DFT results

formula; symmetry; case; functional; result
o-SiP2; Pnma, No. 62; calculated at 600 K; r2SCAN+rVV10; "median speed of heat-carrying phonons along the lowest-κ direction 1.6 km s⁻¹; median relaxation time τ of the heat carriers in the most thermally resistive direction 32 ps"
Ba2SrGa2As4; C2/m; at 300 K; r2SCAN+rVV10; "median vg (heat carriers, highest-κ direction) 1.3 km s⁻¹; median phonon lifetime (heat-carrying modes, κ_max direction) 7.6 ps"
La2NHTe; I-4m2; at 600 K; r2SCAN; "median vg (heat carriers, highest-κ direction) 1.5 km s⁻¹; median phonon lifetime (heat-carrying modes, κ_max direction) 5.1 ps"
V3BaO8; P21/m, No. 11; calculated at 300 K; r2SCAN+U; median group velocity of heat-carrying phonons 2.1 km s⁻¹